Calculated properties

When Hg$_{7}$Mg$_{8}$SiO$_{16}$ (No. 12) is calculated with B3LYP, the calculated E$_{g}$ (with SOC) is 1.39 eV, the theoretical density is 7.12 g/cc and the E$_{hull}$ (compound itself excluded from the hull) is 235 meV atom⁻¹.
We ran HSE on InY$_{3}$Li$_{4}$S$_{8}$ (No. 166) and found that its calculated E$_{g}$ (with SOC) is 2.13 eV.
We ran r²SCAN on HfIr7 (Fm-3m) and found that its calculated E$_{g}$ (with SOC) is 0.00 eV.
When Sn$_{6}$TeSe$_{5}$ (No. 12) is calculated with r2SCAN+rVV10, the calculated E$_{g}$ (with SOC) is 0.14 eV.
We ran HSE on Bi$_{5}$Y$_{4}$La (No. 71) and found that its calculated E$_{g}$ (with SOC) is 0.00 eV.
When Sn$_{12}$PoS$_{23}$ (No. 146) is calculated with HSE06+D3, the calculated E$_{g}$ (with SOC) is 1.46 eV, the theoretical density is 4.88 g/cc and the E$_{hull}$ (compound itself excluded from the hull) is 20 meV atom⁻¹.
When Ir$_{2}$Rh$_{3}$Y$_{2}$B$_{4}$ (No. 69) is calculated with r²SCAN, the calculated E$_{g}$ (with SOC) is 0.00 eV.
We ran r²SCAN on Sn$_{4}$Ni$_{4}$La$_{3}$ (No. 71) and found that its calculated E$_{g}$ (with SOC) is 0.00 eV.
We ran r2SCAN+rVV10 on Pt$_{2}$Te$_{3}$ (No. 166) and found that its calculated E$_{g}$ (with SOC) is 0.00 eV.
We ran HSE on TaInSe$_{2}$ (No. 187) and found that its calculated E$_{g}$ (with SOC) is 0.00 eV.
When AuCuPt (No. 107) is calculated with r²SCAN, the calculated E$_{g}$ (with SOC) is 0.00 eV.
We ran r2SCAN+rVV10 on BiLa$_{6}$As$_{3}$P$_{2}$ (No. 12) and found that its calculated E$_{g}$ (with SOC) is 0.00 eV.